Simulation summary

Q: What does DFT (r2SCAN) give for MnAlCr4S8 in F-43m?
A: The Mn 3d contribution to N(E_F) in states per eV per Mn atom is 0.52, the Al 3p contribution to N(E_F) in states per eV per Al atom is 0.18, the Cr 3d contribution to N(E_F) in states per eV per Cr atom is 0.64 and the S 3p contribution to N(E_F) in states per eV per S atom is 0.12.

Task: estimate the r2SCAN+rVV10 result for AuBi2 in P-3m1.
Answer: Au 5d contribution to N(E_F) in states per eV per Au atom 0.092, Bi 6s contribution to N(E_F) in states per eV per Bi atom 0.028 and Bi 6p contribution to N(E_F) in states per eV per Bi atom 0.57